formula & space group & system & theory & average nearest-neighbor outward relaxation at the defect site [Å] & maximum displacement of a host atom from its unrelaxed position [Å] \\
\hline
ordered In$_{0.75}$Al$_{0.25}$P$_{0.875}$Sb$_{0.125}$ & R3m, no. 160 & neutral P antisite on the In site (site 4 of 6), 48-atom host supercell & r2SCAN & -0.038 & 0.110 \\